Calculated properties

* Y3O4Br (Cmcm), Br-on-O antisite, Wyckoff site 4c, atomic coordinates 0, 0.57, 0.25: r2SCAN with HSE06 band edges (remark: further charges may be stable) (+/0) CTL above the VBM 4.82 eV, (+/0) CTL below the CBM 0.96 eV, (0/−) CTL above the VBM 5.32 eV, (0/−) CTL below the CBM 0.46 eV
* spinel zinc gallate, Cl at the O position: r2SCAN with HSE06 band edges (remark: further charges may be stable) (+/0) CTL above the VBM 4.37 eV, (+/0) CTL below the CBM 0.03 eV
* silicon diselenide (SiSe2) (P21/c), Br at the Se position, 4e (0.49, 0.19, 0.73): r2SCAN+rVV10 with HSE06 band edges (+/0) CTL above the VBM 1.95 eV, (+/0) CTL below the CBM 1.30 eV, (0/−) CTL above the VBM 2.10 eV, (0/−) CTL below the CBM 1.14 eV
* tetradymite (Bi2Te2S) (R-3m), S vacancy: DD-RSH-CAM (remark: further charges may be stable) (2+/+) CTL above the VBM 0.65 eV, (2+/+) CTL below the CBM 0.00 eV, (+/0) CTL above the VBM 0.65 eV, (+/0) CTL below the CBM 0.00 eV
* a-Sc0.4O0.6, C at the O position, site average: r2SCAN meta-GGA (remark: the same calculation in HSE06 failed its lab check; a learned potential made the glass) (2+/+) CTL above the VBM 2.21 eV, (+/0) CTL above the VBM 2.54 eV, (0/−) CTL above the VBM 2.65 eV, (−/2−) CTL above the VBM 2.51 eV, (2+/0) CTL above the VBM 2.37 eV, (+/−) CTL above the VBM 2.59 eV
* ordered AgGa0.5Al0.5Se2 (I-4), Mg at the Al position: HSE06 hybrid DFT (0/−) CTL above the VBM 0.24 eV, (0/−) CTL below the CBM 1.64 eV
* scheelite-type lanthanum arsenate, Cl at the O position: HSE06 hybrid DFT (+/−) CTL above the VBM 4.14 eV, (+/−) CTL below the CBM 2.13 eV
* amorphous HfSiO4, Ca on Hf's site, mean over sites: HSE06 hybrid DFT (remark: this method failed its lab check; a learned potential made the glass) (0/−) CTL above the VBM 2.02 eV, (0/−) CTL below the CBM 3.92 eV, (−/2−) CTL above the VBM 1.75 eV, (−/2−) CTL below the CBM 4.19 eV, (0/2−) CTL above the VBM 1.89 eV, (0/2−) CTL below the CBM 4.05 eV
* indium disilicate (In2Si2O7) (C2/m), P at the Si position: HSE06 hybrid DFT (+/0) CTL above the VBM 4.64 eV, (+/0) CTL below the CBM 0.07 eV
* magnesium orthosilicate (Mg2SiO4) (P-3m1), N at the O position, crystallographic site 2d, x/a = 1/3, y/b = 2/3, z/c = 0.73: r2SCAN with HSE06 band edges (0/−) CTL above the VBM 2.77 eV, (0/−) CTL below the CBM 3.89 eV
* ordered Hg0.5Cd0.5Se0.5S0.5 (R3m), In at the Cd position: r2SCAN+rVV10 with HSE06 band edges (+/0) CTL above the VBM 0.69 eV, (+/0) CTL below the CBM 0.01 eV
* Al2SrGeO6 (C2/c), Sr vacancy defect: r2SCAN with HSE06 band edges (remark: further charges may be stable) (−/2−) CTL above the VBM 2.16 eV, (−/2−) CTL below the CBM 3.45 eV